{"formula": "antiperovskite Mg3NP", "xc": "DSH", "computed band gap [eV]": 2.67}
{"formula": "Ti4O3N", "sg": "Pm-3m", "xc": "HSE", "computed band gap [eV]": 0.00}
{"formula": "InYRb2Cl6", "sg": "P2_1/c", "xc": "HSE", "computed band gap [eV]": 4.32}
{"formula": "MgGeIn2Sb2O8", "sg": "Cm", "xc": "BLYP", "computed band gap [eV]": 1.86}